{"formula": "MoBeO3", "sg": "P21", "xc": "r2SCAN meta-GGA", "modulus of rigidity (G) [GPa]": 136, "elastic modulus (E) [GPa]": 344}
{"formula": "ordered W0.75Mo0.25S2", "sg": "P-6m2", "case": "hole transport", "xc": "r2SCAN + SOC", "remark": "The undoped crystal's own electrons and holes change the coefficient by 10 μV/K or more up to 10¹⁸ per cm³ at 900 K, and the second set's often at heavier doping and lower temperature too. Those values hang on the gap, and on giving electrons and holes the same relaxation time. r2SCAN usually makes a gap too narrow", "Seebeck coefficient α for a doping density of 1e+18/cm³ at 900 K [μV/K]": 463, "Seebeck coefficient α for a doping density of 1e+19/cm³ at 900 K [μV/K]": 392, "Seebeck coefficient α for a doping density of 1e+20/cm³ at 900 K [μV/K]": 206, "Seebeck coefficient α for a doping density of 1e+21/cm³ at 900 K [μV/K]": 89}
{"formula": "K2GeH6", "sg": "P-3m1", "case": "at the lattice parameters of K2SiH6", "xc": "DFT (PBEsol)", "remark": "doubtful", "direction-averaged optical dielectric constant": 3.950, "directionally averaged long-wavelength refractive index": 1.988}
{"formula": "Ag5KF8", "sg": "P1", "xc": "r2SCAN shifted to the HSE06 gap", "long-wavelength limit of the optical refractive index n∞": 2.41, "high-frequency dielectric constant": 5.81, "refractive index at 589 nm": 1.47, "double refraction at long wavelengths": 1.098, "birefringence at 589 nm": 0.210, "E_onset (direct absorption, α = 1/μm) [eV]": 1.17}
{"formula": "Ni8Fe", "sg": "P-31m", "xc": "r2SCAN meta-GGA", "magnetic moment [μ_B/atom]": 0.95}
{"formula": "Hf2AlC MAX phase", "sg": "P63/mmc", "xc": "SevenNet-0 (machine-learned potential)", "remark": "without LO-TO splitting", "top zone-centre optical mode [cm⁻¹]": 542}
{"formula": "Pd4Co3", "sg": "C2/m", "xc": "r2SCAN meta-GGA", "formation enthalpy [eV atom⁻¹]": 0.04}
{"formula": "UNaK2Te4", "sg": "P2/m", "xc": "r2SCAN+rVV10", "cohesive energy [eV atom⁻¹]": 3.47, "density ρ [g/cm3]": 4.94, "SOC-corrected formation energy [eV atom⁻¹]": -1.107}
{"formula": "Sn3Sc4Y2O2", "sg": "I4/mmm", "xc": "r2SCAN meta-GGA", "DOS at the Fermi level (SOC included) [per eV per atom]": 0.53}
{"formula": "AgInSe2", "sg": "P3m1", "xc": "r2SCAN meta-GGA", "wavenumber of the lowest-lying optical phonon at the Brillouin zone centre (negative if imaginary) [cm⁻¹]": 26.01}
{"formula": "Ti2Co2Ir2ZnIn", "sg": "P-4m2", "xc": "r2SCAN meta-GGA", "atomic volume [Å³/atom]": 14.2}
{"formula": "SbOF", "sg": "Pnma", "xc": "r2SCAN+rVV10", "Bader partial charge averaged over Sb sites [e]": 2.07, "Bader partial charge averaged over O sites [e]": -1.28, "Bader partial charge averaged over F sites [e]": -0.79}